First-principles data

GaHPo (Cm) | r2SCAN+rVV10 | polonium 6p occupation number per atom: 4.1 | DOS-weighted average of E − E<sub>VBM</sub> over occupied Po 6p states: -2.16 eV
Ir<sub>3</sub>Sn<sub>2</sub>Ge<sub>2</sub> (C2/m) | r2SCAN | iridium 5d occupation number per atom: 8.1 | occupied Ir 5d band centre relative to E<sub>F</sub>: -2.89 eV | tin 5s occupation number per atom: 1.4 | occupied Sn 5s band centre relative to E<sub>F</sub>: -7.56 eV | tin 5p occupation number per atom: 2.4 | occupied Sn 5p band centre relative to E<sub>F</sub>: -3.77 eV
Y2NiMnO6 (P21/c) | r2SCAN+U | yttrium 4d occupation number per atom: 1.2 | DOS-weighted average of E − E<sub>VBM</sub> over occupied Y 4d states: -3.22 eV | nickel 3d occupation number per atom: 8.2 | DOS-weighted average of E − E<sub>VBM</sub> over occupied Ni 3d states: -2.79 eV | manganese 3d occupation number per atom: 4.8 | DOS-weighted average of E − E<sub>VBM</sub> over occupied Mn 3d states: -4.00 eV
La<sub>2</sub>Zn<sub>4</sub>Al<sub>3</sub>Ge (P-4m2) | r2SCAN | lanthanum 5d occupation number per atom: 2.5 | occupied La 5d band centre relative to E<sub>F</sub>: -2.25 eV | lanthanum 4f occupation number per atom: 0.2 | occupied La 4f band centre relative to E<sub>F</sub>: -1.55 eV | zinc 3d occupation number per atom: 9.9 | occupied Zn 3d band centre relative to E<sub>F</sub>: -7.66 eV